[DFT-r2SCAN] Ga₆Rh (C2/c, No. 15): V/N = 16.3 Å³/atom
[DFT-r2SCAN] EuO (Fm-3m): average QTAIM charge of Eu = 1.47 e, average QTAIM charge of O = -1.47 e
[HISS] TaHfSeTe₃ (Pm, No. 6), +2% (001) biaxial strain: computed E_g = 0.00 eV
[r2SCAN+rVV10] As2S5 (Fdd2), (111) surface (remark: may be polar): surface energy = 0.27 J/m^2
[DFT-r2SCAN] Zn₃Cd₃SeSTe₄ (P1, No. 1), (2+2) SL: computed E_g = 0.74 eV
[DFT-r2SCAN] La4NiPd (P4/mcc): average Bader volume per La atom = 29.3 Å³, average Bader volume per Ni atom = 23.8 Å³, average Bader volume per Pd atom = 28.1 Å³
[r2SCAN+rVV10] K3Np2HfS6 (C2/m): Hf-site V_zz = -2.82 ×10²¹ V/m², EFG asymmetry parameter η at the Hf site = 0.18, magnitude of the Hf quadrupole coupling constant = 230 MHz, highest pure quadrupole resonance frequency of hafnium = 49.1 MHz
[DFT-HSE06] Ni₂SeS (Cmm2, No. 35): computed E_g = 0.00 eV
[rVV10] TiHfTe₆ (Pm, No. 6): lowest Γ-point phonon frequency excluding acoustic modes (imaginary reported as negative) = 31.27 cm^-1
[r2SCAN+rVV10] La₅Te₅S₂ (C2/m, No. 12): NN La–S separation = 2.82 angstrom, NN La–Te separation = 3.17 angstrom
[r2SCAN shifted to the HSE06 gap] PtAg₂KF₈ (P1̄, No. 2): long-wavelength refractive index = 2.11, ε_inf = 4.46, refractive index at 589 nm = 1.66, long-wavelength birefringence = 0.907, Δn(589 nm) = 1.090, direct absorption onset at α = 1 μm⁻¹ = 1.36 eV
[HSE06 with spin–orbit coupling] La2HfO5 (Pnma), electrons: highest power factor normalised by the relaxation time at 300 K with a Seebeck coefficient of magnitude no less than 100 microvolts per K = 2.9 ×10¹⁰ W/(m K² s), highest power factor normalised by the relaxation time at 600 K with a Seebeck coefficient of magnitude no less than 100 microvolts per K = 9.2 ×10¹⁰ W/(m K² s)
[optB88-vdW] V2Pt3Zn (P4/mmm) (remark: doubtful: it includes the strain energy of another functional's geometry): ΔE_f = -0.56 eV/atom
[r2SCAN+U] OsPaCrO₆ (P3̄1c, No. 163): magnitude of the O quadrupole coupling constant = 4.83 MHz, highest pure quadrupole resonance frequency of oxygen = 1.41 MHz
[DFT-r2SCAN] Be2Ge3O8 (C2/m), (100) surface: surface ionisation energy = 6.50 eV
[DFT-r2SCAN] Nb3Co4Ge4 (Immm): θ_D^el = 468.6 K
[DFT-r2SCAN] Al₃RhMg₃Si₂ (P6̄2m, No. 189): density of electronic states g(E) within roughly 0.2 eV on either side of the Fermi level = 0.365 states/eV per atom
[r2SCAN+DMFT at 600 K with a fixed double counting] Co₃Sc₂Si₅ (C2/c, No. 15), double counting: fixed, kelvin: 600, wavelength: 555: band gap in the paramagnetic state (DMFT optics) = 0.0 eV, DMFT reflectance at 555 nm = 47 %, absorption coefficient at a wavelength of 555 nm from dynamical mean-field theory = 57.3 per μm, ratio of DMFT to DFT optical spectral weight up to 0.5 eV = 99 %, fraction of incident solar energy absorbed by the flat metal surface in DMFT = 49 %, visible light transmittance of a 10 nm metal film (DMFT) = 25 %
[DFT-r2SCAN] Gd₂CI (P6₃/mmc, No. 194): bulk modulus B_0 = 67 GPa
[DFT-r2SCAN] Hf2CuGa2 (C2/m): DOS(E_F) = 0.34 per eV per atom
[HSE06 with spin–orbit coupling] Ag₃YSe₃ (R3̄, No. 148): intrinsic a-axis thermopower at 900 K = -551 uV/K, thermopower S (undoped, c direction, 900 K) = -516 uV/K
[r2SCAN+rVV10] film of P4₂/mnm CrO₂ (100) on R3̄m Sb₂Te₃ (0001): smallest cross-interface atomic separation = 2.94 angstrom, interface dipole barrier = 1.37 eV
[DFT-r2SCAN] Zn₂CaK₃F₉ (P3̄m1, No. 164): magnitude of the Zn quadrupole coupling constant = 0.748 MHz, highest pure quadrupole resonance frequency of zinc = 0.224 MHz
[AM05] Cd₃MnMg₄S₄Te₄ (Cm, No. 8), uniaxial ε_[010] = +4.5%, ε_⊥ = 0: net magnetization = 0.31 Bohr magnetons per atom
[DFT-r2SCAN] V4C2AsS (P-6m2): bare Drude plasma energy = 3.89 eV, lowest of the three principal unscreened plasma energies = 3.59 eV, lowest plasmon energy ħω_pl = 23.65 eV, −ε′/ε″ (633 nm) = 0.12, fraction of incident sunlight absorbed by an opaque specimen = 41 %, visible transmittance T_vis at a film thickness of 10 nm = 28 %
[DFT-HSE06] SnGa₄Sb₂Se (101) (I4̄2m, No. 121), terminated by Sb over Ga and Sn, from the bulk band edges: surface electron affinity (EA) = 4.14 eV
[DFT (LDA)] CdPb₃S₂Se₂ (R3m, No. 160): hole effective mass (harmonic mean over directions) = 0.187 m_0
[DFT-HSE06] Hg₃SnSe₄ (100) (I4̄2m, No. 121), film thickness 12.5 Å: computed E_g (direct) = 1.116 eV
[DFT-r2SCAN] SrFe2Si2 (I4/mmm): bulk modulus B_0 = 76 GPa
[DFT-PBEsol] BaLaPd2P2 (P-3m1): density of electronic states g(E) within roughly 0.2 eV on either side of the Fermi level = 0.262 states/eV per atom, arithmetic mean of the Voigt and Reuss shear moduli = 39.65 GPa, polycrystalline Young's modulus (Hill) = 103.9 GPa, C11 = 168.3 GPa, C12 = 88.92 GPa, C13 = 49.34 GPa
[r2SCAN with spin–orbit coupling] VCrIr2 (P4/mmm): orbital contribution to the Cr magnetic moment with spins oriented along the c axis = 0.037 μB, orbital moment of Cr for a-axis magnetisation = 0.036 μB
[r2SCAN+rVV10] U₂ScRb₃S₆ (C2/m, No. 12): ΔE_f = -1.83 eV/atom